Calculated properties

Cs2AgTaS4 (Fddd), holes
functional: HSE06 + SOC
Seebeck coefficient S at T = 300 K and doping concentration 1e+18 cm⁻³: 683 μV/K
Seebeck coefficient S at T = 300 K and doping concentration 1e+19 cm⁻³: 485 μV/K
Seebeck coefficient S at T = 300 K and doping concentration 1e+20 cm⁻³: 289 μV/K
Seebeck coefficient S at T = 300 K and doping concentration 1e+21 cm⁻³: 101 μV/K

tetragonal AgCuIn2Te4 (No. 82), holes in the valence band
functional: r²SCAN + SOC
remark: The undoped crystal's own electrons and holes change the coefficient by 10 μV/K or more up to 10¹⁸ per cm³ at 600 K and up to 10¹⁹ at 900 K, and the second set's often at heavier doping and lower temperature too. Those values, of which some even have their sign reversed, hang on the gap, and on giving electrons and holes the same relaxation time. r2SCAN usually makes a gap too narrow. HSE06 gives these bands a gap of 0.75 eV
Seebeck coefficient S at T = 300 K and doping concentration 1e+18 cm⁻³: 449 μV/K
Seebeck coefficient S at T = 300 K and doping concentration 1e+19 cm⁻³: 257 μV/K
Seebeck coefficient S at T = 300 K and doping concentration 1e+20 cm⁻³: 98 μV/K
Seebeck coefficient S at T = 300 K and doping concentration 1e+21 cm⁻³: 33 μV/K

rhombohedral BaCa2(AsO4)2 (No. 148), n-type conduction
functional: HSE06 + SOC
Seebeck coefficient S at T = 300 K and doping concentration 1e+18 cm⁻³: -384 μV/K
Seebeck coefficient S at T = 300 K and doping concentration 1e+19 cm⁻³: -195 μV/K
Seebeck coefficient S at T = 300 K and doping concentration 1e+20 cm⁻³: -60 μV/K

ZnGa2Te3Se (P1), holes
functional: r²SCAN + SOC
Seebeck coefficient S at T = 300 K and doping concentration 1e+18 cm⁻³: 398 μV/K
Seebeck coefficient S at T = 300 K and doping concentration 1e+19 cm⁻³: 216 μV/K
Seebeck coefficient S at T = 300 K and doping concentration 1e+20 cm⁻³: 102 μV/K
Seebeck coefficient S at T = 300 K and doping concentration 1e+21 cm⁻³: 41 μV/K